Simulation summary

Compound & Symmetry & Theory & Remark & Result \\
\hline
Ni-Pt-Al compound NiPtAl2 & P4/mmm & GAM & without LO-TO splitting & maximum zone-center phonon frequency (no LO-TO splitting) 351 cm^-1 \\
Sr-Mg compound Sr4Mg3 & I4/mmm & r2SCAN & - & volume 40.2 Å³/atom \\